formula	space group	theory	result
CrFeMgO$_{4}$	Imma, orthorhombic	r2SCAN+U	unit-cell volume (Z = 4) 289.0 Å³; volume per atom 10.32 Å³
Ag$_{2}$CO$_{3}$	C2/m, monoclinic	DFT (PBEsol)	unit-cell volume (Z = 4) 302.9 Å³
As$_{2}$AuCs$_{3}$K$_{2}$	R-3m, rhombohedral	DFT (PBEsol)	volume of the unit cell (hexagonal axes) 842.1 Å³; number of atoms in the cell 24
LiPdSc$_{2}$	Immm, orthorhombic	DFT (r2SCAN)	cell volume 147.2 Å³; number of formula units Z 2
C$_{3}$N$_{3}$NbTi$_{5}$	P3m1, trigonal	SG4	unit cell volume 117.4 Å³; number of atoms in the cell 12
2H-AlCuO$_{2}$	P6$_{3}$/mmc, hexagonal	vdW-DF-C09	unit cell volume 79.87 Å³; number of atoms in the cell 8
BiScTe3	R3m	HSE06+D3	unit cell volume (hexagonal axes, Z = 3) 448.1 Å³; volume per atom 29.87 Å³
zinc-blende SeZn	F-43m, cubic	r2SCAN+rVV10	volume of the unit cell 179.4 Å³; number of formula units Z 4
C$_{4}$HP$_{5}$	P2$_{1}$/c, monoclinic	rVV10	unit cell volume 729.5 Å³; number of atoms in the cell 40
GeTi	Pnma, orthorhombic	DFT (r2SCAN)	cell volume (Z = 4) 127.7 Å³
HfSi$_{4}$Ta$_{3}$	Pmm2, orthorhombic	PET-OMAD-S (machine-learned potential)	conventional cell volume 128.5 Å³; number of formula units Z 1; volume per atom 16.06 Å³
Fe$_{6}$O$_{13}$Sr$_{4}$	Iba2, orthorhombic	r2SCAN+U	volume of the conventional unit cell (92 atoms) 1166 Å³
InGaN2	Cm	PET-MAD-S 1.6 (machine-learned potential)	cell volume 213.9 Å³; number of formula units Z 4; volume per atom 13.37 Å³
Ba$_{5}$F$_{12}$K$_{2}$	R-3m, rhombohedral	r2SCAN+rVV10	cell volume (hexagonal axes, Z = 3) 1145 Å³
Cu$_{2}$GeHgS$_{4}$	Ama2, orthorhombic	DFT (r2SCAN)	volume of the unit cell 649.7 Å³; number of atoms in the cell 32; volume per atom 20.30 Å³
ordered Cd$_{0.25}$Zn$_{0.75}$O	P3m1, trigonal	AM05	unit-cell volume 103.4 Å³; number of atoms in the cell 8
rock-salt CTi	-	DFT (LDA)	volume of the conventional unit cell (Z = 4) 77.36 Å³
CoCuTi$_{4}$	P4/mmm, tetragonal	DFT (r2SCAN)	unit cell volume (Z = 1) 88.86 Å³
CaClI	P3m1	DFT (LDA)	cell volume V (Z = 1) 92.85 Å³
Fr6Te2S	I4/mmm	r2SCAN+rVV10	unit cell volume 1003 Å³; number of atoms in the cell 18
MgCd2CuO4	Cmmm	DFT (PBEsol)	unit cell volume 187.6 Å³; number of atoms in the cell 16
rock-salt FNa	Fm-3m, cubic	PBEsol, at 300 K with vibrations, on the crystal relaxed again in that	cell volume V (Z = 4) 102.9 Å³; volume per atom 12.86 Å³
Ga$_{2}$S$_{4}$Zn	P2$_{1}$/m, monoclinic	r2SCAN+rVV10	volume of the unit cell 280.4 Å³; number of atoms in the cell 14
N$_{3}$Ti$_{2}$Y	I4/mmm, tetragonal	OFR2	unit cell volume 133.6 Å³; number of formula units Z 2
Au$_{4}$Cr	I4/m, tetragonal	DFT (PBE)	volume of the unit cell (Z = 2) 176.0 Å³
LuSeCl	P21/c	DFT (PBE)	unit cell volume (12 atoms) 309.7 Å³
K3AsO3	P213	DFT (r2SCAN)	unit cell volume 542.4 Å³; number of formula units Z 4; volume per atom 19.37 Å³
RuNi6Cu5	Immm	DFT (PBEsol)	unit-cell volume 264.5 Å³; number of atoms in the cell 24
CuIn$_{4}$K$_{3}$Se$_{8}$	P2$_{1}$, monoclinic	r2SCAN+rVV10	unit cell volume (32 atoms) 892.8 Å³
Pt4NbV3	I4/mmm	r2SCAN+D3(BJ)	unit cell volume 229.8 Å³; number of formula units Z 2
Al$_{3}$Au$_{2}$Ca$_{2}$	C2/m, monoclinic	DFT (r2SCAN)	conventional cell volume 292.9 Å³; number of formula units Z 2
Ag8In3Au	R3m	hybrid DFT (HSE06)	volume of the unit cell (hexagonal axes) 723.4 Å³; number of formula units Z 3